| crystal | space group | theory | result |
|---|---|---|---|
| GaAl4P5 | Imm2 | DFT (LDA) | unit cell volume 401.2 Å³; number of formula units Z 2 |
| BeSiAsP | #25 | LAK | cell volume V 72.40 Å³; number of atoms in the cell 4 |